- hafnium niobium molybdenum nitride HfNb2Mo3N6 (space group P312): MACE-MPA-0 (machine-learned potential) volume of the conventional unit cell 129.0 Å³, number of formula units Z 1, volume per atom 10.75 Å³
- ordered Sn0.5Ge0.5O2 (space group Cmmm): B3LYP conventional cell volume 130.9 Å³, number of atoms in the cell 12
- Ge6PbSi4Sn (space group Cm): GGA-PBEsol conventional cell volume 569.1 Å³, number of atoms in the cell 24, volume per atom 23.71 Å³
- Pd2OCl2 (palladium(II) oxychloride) (space group I41/amd): HSE cell volume (20 atoms) 403.8 Å³, volume per atom 20.19 Å³
- B5O26P7Pd (space group P2): r²SCAN conventional cell volume 442.3 Å³, number of atoms in the cell 39, volume per atom 11.34 Å³
- Cu3Si (space group P63/mmc): GGA-PBEsol conventional cell volume 92.44 Å³, number of atoms in the cell 8
- strontium yttrium selenide Sr2YSe3 (space group I4/mmm): r2SCAN+rVV10 volume of the unit cell (12 atoms) 331.2 Å³, volume per atom 27.60 Å³
- HfCr6P4 (space group P-6m2): vdW-DF3-opt1 unit cell volume (Z = 1) 134.5 Å³, volume per atom 12.22 Å³
- Ta3B (space group R-3c): r²SCAN unit-cell volume (hexagonal axes) 380.4 Å³, number of formula units Z 6
- InOCl (indium oxychloride) (space group Pmmn): rVV10 cell volume V (Z = 2) 119.6 Å³, volume per atom 19.93 Å³
- intermetallic La2Au2ZnSn (space group Pmc21): r²SCAN volume of the conventional unit cell (12 atoms) 296.3 Å³
- manganese iron germanide MnFe6Ge (space group P-6m2): r²SCAN conventional cell volume 101.6 Å³, number of formula units Z 1